SrCaB4C4 (space group I422) / PET-OMAD-S (machine-learned potential) / volume of the unit cell 220.4 Å³ / number of formula units Z 2
CsRbPdH₂ (space group R3m) / AM05 / volume of the unit cell (hexagonal axes, Z = 3) 460.0 Å³
HfTa₂B₆ (space group P6₃/mmc) / DFT (r2SCAN) / volume of the unit cell 167.9 Å³ / number of atoms in the cell 18
LaZn2AlAs (space group P4/nmm) / DFT (PBEsol) / volume of the unit cell 198.0 Å³ / number of atoms in the cell 10 / volume per atom 19.80 Å³
Hf₃TiP₄ (space group P3m1) / DFT (r2SCAN) / volume of the unit cell 138.5 Å³ / number of atoms in the cell 8 / volume per atom 17.31 Å³
Zr₃VCo₂ (space group Fmm2) / DFT (r2SCAN) / volume of the unit cell 400.5 Å³ / number of atoms in the cell 24 / volume per atom 16.69 Å³
Pd₆Au₅In (space group P2/m) / hybrid DFT (HSE06) / volume of the unit cell 197.1 Å³ / number of formula units Z 1 / volume per atom 16.42 Å³
BiSbOS₂ (space group P2₁/m) / r2SCAN+rVV10 / volume of the unit cell 210.5 Å³ / number of formula units Z 2